At the HSEsol level, cubic Tl3NbS4 (I-43m) shows a unit-cell volume of 439.8 Å³ and a number of atoms in the cell of 16. At the r2SCAN level, In2SnS (Pmn21) shows a volume of the conventional unit cell of 248.6 Å³, a number of formula units Z of 2 and a volume per atom of 31.08 Å³. According to PBEsol, rhombohedral CdSiCl6 (R-3) has a conventional cell volume (hexagonal axes) of 522.5 Å³ and a number of atoms in the cell of 24. At the PET-OMat-S (machine-learned potential) level, monoclinic FeCo2Ni4 (Cm) shows a unit-cell volume of 152.6 Å³ and a number of atoms in the cell of 14. According to PBE, Ti2Ag (I4/mmm) has a volume of the unit cell (Z = 2) of 103.9 Å³ and a volume per atom of 17.32 Å³. At the r2SCAN level, tetragonal W2Ru2GeSi7 (P4mm) shows a cell volume of 160.9 Å³ and a number of formula units Z of 1. According to r2SCAN, hexagonal RbNbO2 (P63/mmc) has a unit cell volume (8 atoms) of 108.6 Å³ and a volume per atom of 13.58 Å³. According to r2SCAN, Cu2MgSnSe4 (I-4) has a cell volume V (Z = 2) of 383.5 Å³ and a volume per atom of 23.97 Å³. According to rev-vdW-DF2, hexagonal Y5Pb3 (P63/mcm) has a unit cell volume of 463.0 Å³ and a number of formula units Z of 2. At the r2SCAN+rVV10 level, triclinic C16H8O3 (P-1) shows a cell volume V (Z = 2) of 551.9 Å³ and a volume per atom of 10.22 Å³. According to r2SCAN, trigonal Hf2CN4 (P-3m1) has a unit cell volume of 85.33 Å³ and a number of formula units Z of 1. According to AM05, tetragonal La6ZnInC2 (P4/mmm) has a unit cell volume of 274.7 Å³ and a number of atoms in the cell of 10. According to r2SCAN, cubic ScTiCo2 (Fm-3m) has a unit cell volume (16 atoms) of 229.6 Å³. According to r2SCAN-L, tetragonal Ti5Mo3 (P4/mmm) has a unit cell volume (Z = 1) of 130.9 Å³ and a volume per atom of 16.37 Å³. According to r2SCAN+U, tetragonal Ag2CuMnF8 (I-4m2) has a unit cell volume (Z = 2) of 319.4 Å³. At the r2SCAN level, hexagonal SrIn3 (P63/mmc) shows a cell volume V of 231.3 Å³ and a number of formula units Z of 2.